DFT results

Nb<sub>3</sub>S<sub>3</sub>Se [No. 176] by r2SCAN => sulfur electric field gradient (V<sub>zz</sub>) 1.60 ×10²¹ V/m², quadrupole asymmetry parameter for sulfur 0.45, abs(C<sub>Q</sub>) for S 2.69 MHz, highest S NQR frequency 1.39 MHz
YbCa₂SbO₆ [#7] by r2SCAN => heat of formation -2.81 eV per atom